GaCu<sub>2</sub>Sr [#166], N<sub>i</sub> by DFT-r2SCAN => total magnetic moment of the cell with one extra N atom relative to the pristine cell 0.00 μB
Ti<sub>2</sub>CSb [#166] by DFT-r2SCAN => imaginary part of the dielectric constant due to interband transitions at 0.5 eV 61, imaginary part of the dielectric constant due to interband transitions at 0.75 eV 39, imaginary part of the dielectric constant due to interband transitions at 1 eV 18, imaginary part of the dielectric constant due to interband transitions at 1.25 eV 20, imaginary part of the dielectric constant due to interband transitions at 1.5 eV 22, imaginary part of the dielectric constant due to interband transitions at 2 eV 19
Li<sub>3</sub>B<sub>5</sub>O<sub>10</sub>H<sub>2</sub> [#92] by r2SCAN shifted to the HSE06 gap => energy at which direct absorption first reaches 1 per micrometre 8.53 eV, calculated excess of the optical onset over the energy gap 0.66 eV, energy at which direct absorption first reaches 10 per micrometre 9.00 eV, absorption coefficient at 589 nm from direct transitions 0.00 per μm, maximum theoretical PV efficiency for a 0.5-micrometer-thick absorber (direct absorption only) 0.0 %
WCu<sub>2</sub>O<sub>4</sub> [#2], Ta<sub>W</sub>, site multiplicity 2, Wyckoff letter i, coordinates 0.49, 0.07, 0.82 by DFT-HSE06 (remark: further charges may be stable) => acceptor level (0/-) above E<sub>v</sub> 0.69 eV, acceptor level (0/-) below E<sub>c</sub> 1.65 eV
K4Er3ScO8 [R-3m], K vacancy, site 3a at 0 0 0 by DD-RSH-CAM (remark: further charges may be stable; 4f levels left out) => acceptor level (0/-) above E<sub>v</sub> 1.79 eV, acceptor level (0/-) below E<sub>c</sub> 5.52 eV
Ga3AlSb4 [Amm2] by revTPSS => calculated band gap 0.30 eV
Ti<sub>3</sub>GeO(131) slab [#63] by DFT-r2SCAN => surface formation energy 1.73 J m⁻²
Cu<sub>4</sub>Pt<sub>3</sub>Ni<sub>2</sub> [#12] by DFT-r2SCAN => nickel 3d density of states at the Fermi energy per eV per nickel atom 1.12, platinum 5d density of states at the Fermi energy per eV per platinum atom 0.50, copper 3d density of states at the Fermi energy per eV per copper atom 0.18
BaMg3Zn2 [C2/m] by DFT-r2SCAN => stiffness coefficient c<sub>11</sub> 45.7 GPa, stiffness coefficient c<sub>12</sub> 29.3 GPa, stiffness coefficient c<sub>13</sub> 27.7 GPa, stiffness coefficient c<sub>22</sub> 55.5 GPa, stiffness coefficient c<sub>23</sub> 21.4 GPa, stiffness coefficient c<sub>33</sub> 54.7 GPa
single-layer bismuth oxybromide contacted by HfSiS by r2SCAN+rVV10 => work per unit area to rigidly separate the interface 0.230 J m⁻², monolayer–substrate separation 3.348 Å, contact work function 4.744 eV, change in E<sub>vac</sub> after adding the 2D layer 0.023 eV
Zn<sub>8</sub>CuTi<sub>2</sub> [#12] by DFT-r2SCAN => heat of formation -0.12 eV per atom
V<sub>3</sub>IrO<sub>9</sub> [#15] by DFT-r2SCAN => magnetization M 0.00 μB/atom
ZnICl [#65] by r2SCAN+rVV10 => minimum zinc–chlorine bond distance d<sub>min</sub> 2.30 Å, minimum zinc–iodine bond distance d<sub>min</sub> 2.59 Å
ordered SrMnSn<sub>0.75</sub>Ge<sub>0.25</sub> [#107] by DFT-PBEsol (remark: not the ground state) => mean atomic volume 25.5 Å³ per atom
B<sub>17</sub>H<sub>17</sub>S<sub>2</sub> [#2] by r2SCAN+rVV10 => electron effective mass at 20° from c* 3.0 mₑ, m<sub>e</sub>* at 5° from b 5.0 mₑ, m<sub>e</sub>* at 32° from a 29 mₑ
SrBaPI [#160] by r2SCAN + spin-orbit coupling => valence-band spin-splitting energy 0.00 meV, magnitude of the conduction-band spin splitting 0.00 meV
Ag2MgGeO4 [I-4] by DFT-r2SCAN => stiffness coefficient c<sub>16</sub> -2.0 GPa
ordered CaRh<sub>2</sub>Sb<sub>0.5</sub>As<sub>1.5</sub> [#115] by DFT-r2SCAN => maximum ρλ over the transport axes 54.6 ×10⁻¹⁶ Ω m²
Na2LaSbS4 [Imma] by DFT-r2SCAN => energy above the convex hull 35 meV per atom, cohesive energy (E<sub>coh</sub>) 3.99 eV per atom, volumetric mass density 3.73 g/cm3, energy of formation including the spin-orbit interaction -1.431 eV per atom
PdSnSe4 [C2/m], holes by HSE06 + spin-orbit coupling => thermoelectric power (TEP) at 900 K with doping of 1e+18 per cubic centimetre 35 μV K⁻¹, thermoelectric power (TEP) at 900 K with doping of 1e+19 per cubic centimetre 108 μV K⁻¹, thermoelectric power (TEP) at 900 K with doping of 1e+20 per cubic centimetre 134 μV K⁻¹
ScTiCu4Zn2 [P4/mmm] by DFT-r2SCAN => unscreened plasma energy of the conduction electrons 4.31 eV, lowest principal unscreened plasma frequency 4.15 eV, lowest plasmon energy 13.76 eV, quasi-static Q<sub>LSPR</sub> (−ε<sub>1</sub>/ε<sub>2</sub>) at 633 nm 0.20, solar absorptivity of the opaque material 43 %, daylight transmission at 10 nm thickness 39 %
MgSc<sub>2</sub>Ge<sub>2</sub> [#127] by DFT-r2SCAN => mean atomic volume 19.3 Å³ per atom
CuRuTi<sub>2</sub> [#123] by DFT-r2SCAN => R(450 nm) 49 %, R(550 nm) 53 %, R(633 nm) 51 %, R(650 nm) 51 %
Pd<sub>5</sub>Sr<sub>2</sub>Si<sub>4</sub> [#64] by DFT-r2SCAN => unscreened plasma energy of the conduction electrons 2.94 eV, lowest principal unscreened plasma frequency 2.37 eV, lowest plasmon energy 14.32 eV, quasi-static Q<sub>LSPR</sub> (−ε<sub>1</sub>/ε<sub>2</sub>) at 633 nm 0.13, solar absorptivity of the opaque material 48 %, daylight transmission at 10 nm thickness 36 %